Formula & Space group & Case & Theory & Remark & Surface energy [J/m2] \\
\hline
(100)-oriented Y$_{3}$PSb$_{2}$ surface & I4/mmm & 6.3 Å film & DFT (r2SCAN) & - & 1.26 \\
Mn$_{2}$FeSn intermetallic & F-43m & (110) slab, 4.2 Å film & PET-OMat-S (machine-learned potential) & - & 1.29 \\
(010)-oriented orthorhombic Cr$_{2}$B surface & - & terminated by Cr over Cr$_{2}$B$_{2}$ & DFT (r2SCAN) & - & 3.12 \\
copper silicide (Cu$_{5}$Si) & P-62m & (10-10) slab, terminated by half a layer of CuSi over 2 Cu & DFT (r2SCAN) & - & 1.51 \\
iron indium oxide (Fe$_{3}$InO$_{6}$) & Pc & (100) slab & DFT (r2SCAN) & - & 1.20 \\
LaNiAl4Ge2 & R-3m & (10-10) surface, 4.7 Å film & hybrid DFT (HSE06) & doubtful: it includes the strain energy of another functional's geometry & 1.31 \\
Sc4Pt4Sb3Te & P-43m & (110) surface & DFT (r2SCAN) & - & 1.03 \\
Ti$_{7}$Al$_{13}$ intermetallic & Pmmm & (011) slab & DFT (r2SCAN) & - & 1.93 \\
Ca3ZnO & Cmcm & (111) surface & DFT (r2SCAN) & - & 0.55 \\
yttrium palladium arsenide (Y$_{2}$PdAs$_{2}$) & P6$_{3}$mc & (11-20) slab, 8.5 Å film & DFT (r2SCAN) & doubtful: it includes the strain energy of another functional's geometry & 1.29 \\
Hf3Zr3N8 & Pmmn & (021) surface & DFT (r2SCAN) & may be polar & 1.94 \\
Ti3Ta3Ru8Sn2 & Pm-3m & (210) surface & r2SCAN+rVV10 & - & 2.49 \\
Y$_{2}$NiRu intermetallic & P4/mmm & (102) slab, terminated by Y$_{2}$NiRu over Y$_{2}$NiRu & DFT (r2SCAN) & - & 1.50 \\
Ti$_{5}$Ru$_{3}$ intermetallic & P4/mmm & (110) slab, 10.8 Å film & PET-MAD-S 1.6 (machine-learned potential) & - & 2.53 \\
calcium magnesium hydride (CaMg$_{2}$H$_{6}$) & P4/mmm & (201) slab & r2SCAN+rVV10 & - & 0.68 \\
(211)-oriented CrFeTeO$_{6}$ surface & P4$_{2}$nm & - & DFT (r2SCAN) & may be polar & 1.27 \\
(110)-oriented B2 ThTe surface & - & terminated by ThTe over ThTe & r2SCAN+rVV10 & - & 1.11 \\
zinc indium gallium oxide (Zn$_{3}$InGaO$_{6}$) & R3m & (10-11) slab & DFT (r2SCAN) & - & 1.12 \\
Na2HgPb & Cmcm & (100) surface & r2SCAN+rVV10 & - & 0.38 \\
CuZn$_{2}$Al intermetallic & Pmm2 & (100) slab & DFT (r2SCAN) & - & 0.64 \\
zirconium niobium germanide (Zr$_{3}$Nb$_{2}$Ge$_{3}$) & P6$_{3}$/mcm & (10-10) slab & DFT (r2SCAN) & - & 2.09 \\
NbCoRu intermetallic & P6$_{3}$/mmc & (11-20) slab & DFT (r2SCAN) & - & 2.56 \\
(10-1)-oriented GaPt$_{3}$Ti$_{3}$GeSi surface & Cm & - & DFT (r2SCAN) & - & 1.86 \\
thallium tungsten oxide (Tl$_{2}$WO$_{4}$) & C222$_{1}$ & (001) slab & r2SCAN+rVV10 & - & 0.23 \\
neodymium samarium telluride (NdSmTe$_{3}$) & Pnma & (013) slab & r2SCAN+rVV10 & - & 0.63 \\
(001)-oriented Zr$_{2}$BN surface & Cmcm & 9.5 Å film & DFT-PBEsol & - & 2.77 \\
(001)-oriented HfSb$_{2}$O$_{5}$ surface & Pbcn & - & DFT (r2SCAN) & - & 0.41 \\
(100)-oriented SnHgAg$_{2}$Se$_{2}$S$_{2}$ surface & C2 & - & r2SCAN+rVV10 & - & 0.35 \\
AgIrS2 & R-3m & (01-12) surface & DFT (r2SCAN) & - & 0.73 \\
cesium lead fluoride (CsPbF$_{3}$) & Amm2 & (010) slab & r2SCAN+rVV10 & - & 0.17 \\
SrMoO4 & Cmcm & (100) surface, 7.6 Å film & SevenNet-l3i5 (machine-learned potential) & - & 0.20 \\
aluminum tantalum nitride (AlTa$_{7}$N$_{8}$) & Fm-3m & (110) slab, terminated by half a layer of Ta over 2 N & DFT (r2SCAN) & - & 1.90 \\